Computed values

Task: estimate the rigid-ion Morse (force field) result for Rh2O3(II)-type Fe2O3.
Answer: unit cell volume (Z = 4) 184.5 Å³

Task: estimate the LDA result for Fe4CoMn2Ni [R3m].
Answer: volume of the unit cell (hexagonal axes, 24 atoms) 246.9 Å³

Task: estimate the r2SCAN-L result for CdMg4S2Se3 [#160].
Answer: cell volume V (hexagonal axes, 30 atoms) 751.9 Å³ and volume per atom 25.06 Å³

Task: estimate the r2SCAN result for Hf2SiO6 [P312].
Answer: cell volume V 96.93 Å³ and number of atoms in the cell 9

Task: estimate the r2SCAN result for CoNi3Cu2 [#156].
Answer: volume of the conventional unit cell 64.91 Å³ and number of formula units Z 1

Task: estimate the r2SCAN result for Cu3Zn [Pmmn].
Answer: unit-cell volume 95.12 Å³ and number of atoms in the cell 8

Q: What does GFN1-xTB (tight binding) give for SnSi3 [#51]?
A: The volume of the conventional unit cell is 194.4 Å³ and the number of formula units Z is 2.

Q: What does PBE give for GaAlO3 [#161]?
A: The unit cell volume (hexagonal axes, Z = 6) is 282.0 Å³.

Task: estimate the PBEsol result for PdCuAl2 [#225].
Answer: conventional cell volume 216.2 Å³ and number of formula units Z 4

Q: What does r2SCAN give for MgLu2SnO6 [R-3]?
A: The conventional cell volume (hexagonal axes) is 372.6 Å³, the number of atoms in the cell is 30 and the volume per atom is 12.42 Å³.

Task: estimate the MACE-MPA-0 (machine-learned potential) result for HfZr2VN4 [#99].
Answer: unit cell volume (Z = 1) 91.62 Å³

Task: estimate the PBEsol result for Ti2MoAlC2 [#156].
Answer: conventional cell volume (Z = 2) 146.8 Å³

Task: estimate the r2SCAN result for InLiO [#123].
Answer: cell volume (Z = 1) 39.76 Å³

Task: estimate the PBEsol result for YMg2Ru2 [#139].
Answer: conventional cell volume 173.4 Å³ and number of formula units Z 2

Task: estimate the r2SCAN result for Li2PdF4 [#139].
Answer: volume of the unit cell 154.7 Å³ and number of formula units Z 2

Q: What does PBEsol give for CsGaCdCl6 [#149]?
A: The volume of the conventional unit cell (9 atoms) is 281.1 Å³.

Task: estimate the r2SCAN+rVV10 result for Rb7Au3W2O8 [P-3m1].
Answer: conventional cell volume (20 atoms) 497.8 Å³

Q: What does HSE06 give for Ti3SnO8 [#10]?
A: The cell volume (12 atoms) is 128.6 Å³.

Q: What does r2SCAN give for MnNi6Zn3 [#11]?
A: The conventional cell volume is 229.2 Å³, the number of formula units Z is 2 and the volume per atom is 11.46 Å³.

Task: estimate the r2SCAN result for RbN2 [Immm].
Answer: unit cell volume (6 atoms) 130.0 Å³

Task: estimate the PET-MAD-S 1.6 (machine-learned potential) result for atokite (Pd3Sn).
Answer: volume of the conventional unit cell 64.22 Å³ and number of atoms in the cell 4

Task: estimate the r2SCAN+rVV10 result for SnTe3 [#164].
Answer: unit cell volume 388.0 Å³ and number of atoms in the cell 12

Q: What does PET-OMat-S (machine-learned potential) give for LiHgB2C2 [#164]?
A: The unit-cell volume is 63.52 Å³, the number of formula units Z is 1 and the volume per atom is 10.59 Å³.

Q: What does r2SCAN give for Gd5Pt3 [#193]?
A: The unit cell volume is 397.8 Å³ and the number of atoms in the cell is 16.